Calculated properties

[r2SCAN with HSE06 band edges] PtP2O6 (space group Pmna), C on O's site, site 4g at 0.25 0.35 0.25 (remark: further charges may be stable): unpaired electron number in the q = 0 state = 2, unpaired electron number in the q = -1 state = 1, unpaired electron number in the q = -2 state = 0.00
[r2SCAN with HSE06 band edges] La2O2(O2) (space group C2/m), oxygen vacancy, 4i site at (0.15, 0, 0.86) (remark: further charges may be stable): unpaired electron number in the q = 0 state = 0.00, unpaired electron number in the q = -1 state = 1, unpaired electron number in the q = -2 state = 0.00
[r2SCAN with HSE06 band edges] silver scandium indium oxide (Ag2ScInO4) (space group P-3m1), nitrogen-for-oxygen substitution, Wyckoff 2d, x = 1/3, y = 2/3, z = 0.41 (remark: further charges may be stable): unpaired electron number in the q = 0 state = 1, unpaired electron number in the q = -1 state = 0.00
[r2SCAN with HSE06 band edges] lutetium zirconium oxide (Lu4Zr3O12) (space group P1), chlorine-for-oxygen substitution, Wyckoff site 1a, x = 0.47, y = 0.63, z = 0.18: unpaired electron number in the q = +1 state = 0.00, unpaired electron number in the q = 0 state = 1, unpaired electron number in the q = -1 state = 0.00
[r2SCAN with HSE06 band edges] alpha-FeP4, oxygen-for-phosphorus substitution, crystallographic site 4e, x/a = 0.35, y/b = 0.11, z/c = 0.15: unpaired electron number in the q = +1 state = 0.00, unpaired electron number in the q = 0 state = 1
[r2SCAN with HSE06 band edges] Ag2TeO3 (space group P21/c), Te vacancy (remark: further charges may be stable): unpaired electron number in the q = +1 state = 1, unpaired electron number in the q = 0 state = 2, unpaired electron number in the q = -1 state = 1, unpaired electron number in the q = -3 state = 1, unpaired electron number in the q = -4 state = 0.00
[r2SCAN with HSE06 band edges] magnesite (MgCO3) (space group R-3c), chlorine-for-oxygen substitution: unpaired electron number in the q = +1 state = 0.00, unpaired electron number in the q = 0 state = 1, unpaired electron number in the q = -1 state = 0.00
[r2SCAN with HSE06 band edges] BaSiO3 (space group P2_12_12_1), oxygen self-interstitial: unpaired electron number in the q = +1 state = 1, unpaired electron number in the q = 0 state = 0.00, unpaired electron number in the q = -1 state = 1, unpaired electron number in the q = -2 state = 0.00
[r2SCAN with HSE06 band edges] 4H-SiC (space group P6_3mc), iron-for-carbon substitution, Wyckoff site 2a, x = 0, y = 0, z = 0.19: unpaired electron number in the q = +3 state = 3, unpaired electron number in the q = +2 state = 2, unpaired electron number in the q = +1 state = 1, unpaired electron number in the q = 0 state = 0.00, unpaired electron number in the q = -1 state = 1, unpaired electron number in the q = -2 state = 0.00
[r2SCAN with HSE06 band edges] scandium tungsten nitride (ScWN3) (space group P2_1/m), scandium vacancy: unpaired electron number in the q = +3 state = 0.00, unpaired electron number in the q = +2 state = 1, unpaired electron number in the q = +1 state = 0.00, unpaired electron number in the q = -3 state = 0.00
[r2SCAN with HSE06 band edges] lithium tantalum oxide (Li7TaO6) (space group R3), antisite tantalum on the lithium sublattice, Wyckoff site 3a, x = 0, y = 0, z = 0: unpaired electron number in the q = -2 state = 0.00
[r2SCAN with HSE06 band edges] okayamalite (Ca2SiB2O7), oxygen vacancy, Wyckoff site 8f, x = 0.08, y = 0.18, z = 0.81 (remark: further charges may be stable): unpaired electron number in the q = +2 state = 0.00, unpaired electron number in the q = 0 state = 0.00, unpaired electron number in the q = -1 state = 1, unpaired electron number in the q = -2 state = 0.00
[r2SCAN with HSE06 band edges] ilmenite-type ZnGeO3 (space group R-3), antisite zinc on the germanium sublattice: unpaired electron number in the q = 0 state = 2, unpaired electron number in the q = -1 state = 1, unpaired electron number in the q = -2 state = 0.00
[r2SCAN+rVV10 with HSE06 band edges] ZnTe (space group F-43m), interstitial Ta: unpaired electron number in the q = +2 state = 3, unpaired electron number in the q = +1 state = 2, unpaired electron number in the q = 0 state = 1, unpaired electron number in the q = -1 state = 0.00
[r2SCAN with HSE06 band edges] chalcopyrite MgGeP2, aluminum-for-magnesium substitution (remark: further charges may be stable): unpaired electron number in the q = +1 state = 0.00, unpaired electron number in the q = 0 state = 1